LDA predicts that monoclinic Hf$_{4}$SiGe$_{3}$ in Pm (remark: doubtful: it includes the strain energy of another functional's geometry) has an energy of mixing from HfGe and HfSi in the Pnma structure of 5.485 meV/atom.